First-principles data

tetragonal Ga3AuPt4Ca2 (P-4m2) by r2SCAN => σ_abs/V for a small spherical nanoparticle in water at λ = 400–700 nm 22 μm²/μm³, σ_abs/V for a small spherical nanoparticle in water at λ = 700–1350 nm 5.0 μm²/μm³
tetragonal InPd9Mg2 (P4/mmm), point defect In(Pd)⁰ (site 4 of 4), periodic cell with 24 atoms by LDA => near-Fermi-level density of states (DOS, window half-width ≈ 0.4 eV) 0.700 states/eV per atom
orthorhombic Pd3Rb2Se4 (Fmmm) by r2SCAN => net spin moment 0.00 Bohr magnetons per atom
monoclinic PaO5As (C2/c) by r2SCAN shifted to the HSE06 gap+SOC => refractive index along the b axis at 589 nm 1.77, n(589 nm) for E ⊥ bc 1.79, nc(589 nm) 1.88
trigonal PbZr2Ba3O9 (P-3m1) by PBEsol => computed direct band gap 3.195 eV
monoclinic USrK2Se4 (P2/m) by r2SCAN+rVV10 => mean atomic volume 30.8 Å^3/atom
tetragonal Ni2MgGe2 (I4/mmm) by r2SCAN => lightness (L*) 78, CIE 1976 a* coordinate 7, b* 16, chroma in the CIE L*a*b* colour space 18
ZnO, Br migration by the interstitial mechanism, wurtzite, charge +1 by RPA+ on r2SCAN's orbitals (remark: In r2SCAN a form with the displaced host atom further from the guest, or the host further rearranged, lies up to 0.2 eV below the lowest compact form; this method missed its lab check) => migration barrier in the (0 0 1) plane 0.60 eV
trigonal TlCdHgNbZr4B8 (P3m1) by r2SCAN => particle elongation (Gibbs–Wulff construction) 1, flatness of the Wulff polyhedron 6.45, relative area of the most exposed facet family in the Wulff construction 78 %, mean surface energy of the equilibrium morphology 0.71 J m-2, E_f of a 5 nm nanoparticle -0.625 eV atom⁻¹, sphericity Ψ of the equilibrium particle shape 0.54
rhombohedral NpCd2PbO6 (R3) by r2SCAN+U => E above hull 56 meV/atom, density 8.41 g/cc
rhombohedral InAl4As4Bi (R3m) by PET-MAD-S 1.6+D3(BJ) (machine-learned potential) => formation energy per atom -0.38 eV atom⁻¹
triclinic C32H28Br2N8O2 (P-1) by r2SCAN+rVV10 => Vzz(O) 19.8 ×10²¹ V/m², quadrupole asymmetry parameter for oxygen 0.17, unsigned quadrupole coupling constant (QCC) of O 12.3 MHz, highest O NQR frequency 3.65 MHz, Vzz(Br) 73.2 ×10²¹ V/m², quadrupole asymmetry parameter for bromine 0.10
hexagonal Sn3Ir2Hf3 (P-62m) by r2SCAN => DOS at EF 0.48 per eV per atom
tetragonal PdAcSi3 (I4mm) by r2SCAN => interband imaginary permittivity ε″ at 0.5 eV 38, interband imaginary permittivity ε″ at 0.75 eV 26, interband imaginary permittivity ε″ at 1 eV 23, interband imaginary permittivity ε″ at 1.25 eV 23, interband imaginary permittivity ε″ at 1.5 eV 22, interband imaginary permittivity ε″ at 2 eV 21
hexagonal ThFr2F6 (P-62m) by r2SCAN shifted to the HSE06 gap => E_onset (direct absorption, α = 1/μm) 8.25 eV, computed absorption onset energy minus bandgap 0.16 eV, E_onset (direct absorption, α = 10/μm) 8.96 eV, α_dir(589 nm) 0.00 per μm, maximum theoretical PV efficiency for a 0.5-micrometer-thick absorber (direct absorption only) 0.0 %
orthorhombic CrSc2TeO8 (Cmmm) by r2SCAN => hole mass along the a-axis 4.8 m_0